DFT results

compound & symmetry & case & functional & remark & result \\
\hline
tetragonal ZnCuAgGeTe$_{4}$ & I-4 & hole carriers & r2SCAN + spin-orbit coupling & The undoped crystal's own electrons and holes change the coefficient by 10 μV/K or more up to 10²⁰ per cm³ at 300 K, up to 10²⁰ at 600 K and up to 10²⁰ at 900 K, and the second set's often at heavier doping and lower temperature too. Those values, of which some even have their sign reversed, hang on the overlap, and on giving electrons and holes the same relaxation time. r2SCAN can close a real gap. HSE06 gives these bands a gap of 0.19 eV & maximum power factor per unit relaxation time (PF/τ) at room temperature 5.1 ×10¹⁰ W/(m K² s); maximum power factor per unit relaxation time (PF/τ) at 600 K 20 ×10¹⁰ W/(m K² s); maximum power factor per unit relaxation time (PF/τ) at 900 K 37 ×10¹⁰ W/(m K² s) \\
orthorhombic TaAgK$_{2}$S$_{4}$ & Fddd & hole carriers & HSE06 + spin-orbit coupling & - & maximum power factor per unit relaxation time (PF/τ) at room temperature 9.7 ×10¹⁰ W/(m K² s); maximum power factor per unit relaxation time (PF/τ) at 600 K 23 ×10¹⁰ W/(m K² s); maximum power factor per unit relaxation time (PF/τ) at 900 K 35 ×10¹⁰ W/(m K² s) \\
tetragonal BeCu$_{2}$SiTe$_{4}$ & I-42m & n-type carriers & r2SCAN + spin-orbit coupling & The undoped crystal's own electrons and holes change the coefficient by 10 μV/K or more up to 10¹⁸ per cm³ at 300 K, up to 10¹⁹ at 600 K and up to 10²⁰ at 900 K, and the second set's often at heavier doping and lower temperature too. Those values hang on the gap, and on giving electrons and holes the same relaxation time. r2SCAN usually makes a gap too narrow. HSE06 gives these bands a gap of 0.64 eV & maximum power factor per unit relaxation time (PF/τ) at room temperature 10 ×10¹⁰ W/(m K² s); maximum power factor per unit relaxation time (PF/τ) at 600 K 33 ×10¹⁰ W/(m K² s); maximum power factor per unit relaxation time (PF/τ) at 900 K 55 ×10¹⁰ W/(m K² s) \\
orthorhombic HfScCuS$_{4}$ & Imma & n-type carriers & r2SCAN + spin-orbit coupling & The undoped crystal's own electrons and holes change the coefficient by 10 μV/K or more up to 10¹⁸ per cm³ at 300 K, up to 10¹⁹ at 600 K and up to 10¹⁹ at 900 K, and the second set's often at heavier doping and lower temperature too. Those values hang on the gap, and on giving electrons and holes the same relaxation time. r2SCAN usually makes a gap too narrow. HSE06 gives these bands a gap of 0.89 eV & maximum PF/τ at room temperature with a Seebeck coefficient of at least 100 μV/K in magnitude 1.6 ×10¹⁰ W/(m K² s); maximum PF/τ at 600 K with a Seebeck coefficient of at least 100 μV/K in magnitude 4.9 ×10¹⁰ W/(m K² s) \\
tetragonal SnZn$_{2}$Te$_{4}$ & P-42m & n-type carriers & HSE06 + spin-orbit coupling & - & maximum power factor per unit relaxation time (PF/τ) at room temperature 2.7 ×10¹⁰ W/(m K² s); maximum power factor per unit relaxation time (PF/τ) at 600 K 8.3 ×10¹⁰ W/(m K² s); maximum power factor per unit relaxation time (PF/τ) at 900 K 16 ×10¹⁰ W/(m K² s) \\
HgGeS & Pmmn & electrons & r2SCAN + spin-orbit coupling & The undoped crystal's own electrons and holes change the coefficient by 10 μV/K or more up to 10²⁰ per cm³ at 300 K, up to 10²⁰ at 600 K and up to 10²⁰ at 900 K, and the second set's often at heavier doping and lower temperature too. Those values hang on the overlap, and on giving electrons and holes the same relaxation time. r2SCAN can close a real gap. HSE06 gives these bands no gap & maximum power factor per unit relaxation time (PF/τ) at room temperature 12 ×10¹⁰ W/(m K² s); maximum power factor per unit relaxation time (PF/τ) at 600 K 38 ×10¹⁰ W/(m K² s); maximum power factor per unit relaxation time (PF/τ) at 900 K 64 ×10¹⁰ W/(m K² s) \\
BaGa2Te4 & Cccm & holes & r2SCAN + spin-orbit coupling & The undoped crystal's own electrons and holes change the coefficient by 10 μV/K or more up to 10¹⁸ per cm³ at 600 K and up to 10¹⁹ at 900 K, and the second set's often at heavier doping and lower temperature too. Those values, of which some even have their sign reversed, hang on the gap, and on giving electrons and holes the same relaxation time. r2SCAN usually makes a gap too narrow. HSE06 gives these bands a gap of 0.95 eV & maximum power factor per unit relaxation time (PF/τ) at room temperature 8.1 ×10¹⁰ W/(m K² s); maximum power factor per unit relaxation time (PF/τ) at 600 K 21 ×10¹⁰ W/(m K² s); maximum power factor per unit relaxation time (PF/τ) at 900 K 32 ×10¹⁰ W/(m K² s) \\
stannite GaZn$_{2}$CuSe$_{4}$ & - & hole carriers & r2SCAN + spin-orbit coupling & The undoped crystal's own electrons and holes change the coefficient by 10 μV/K or more up to 10¹⁸ per cm³ at 900 K, and the second set's often at heavier doping and lower temperature too. Those values hang on the gap, and on giving electrons and holes the same relaxation time. r2SCAN usually makes a gap too narrow. HSE06 gives these bands a gap of 1.73 eV & maximum PF/τ at room temperature with a Seebeck coefficient of at least 100 μV/K in magnitude 11 ×10¹⁰ W/(m K² s) \\
tetragonal MgAg$_{2}$SiTe$_{4}$ & I-42m & hole carriers & r2SCAN + spin-orbit coupling & The undoped crystal's own electrons and holes change the coefficient by 10 μV/K or more up to 10¹⁸ per cm³ at 900 K, and the second set's often at heavier doping and lower temperature too. Those values hang on the gap, and on giving electrons and holes the same relaxation time. r2SCAN usually makes a gap too narrow. HSE06 gives these bands a gap of 1.22 eV & maximum power factor per unit relaxation time (PF/τ) at room temperature 10 ×10¹⁰ W/(m K² s); maximum power factor per unit relaxation time (PF/τ) at 600 K 30 ×10¹⁰ W/(m K² s); maximum power factor per unit relaxation time (PF/τ) at 900 K 48 ×10¹⁰ W/(m K² s) \\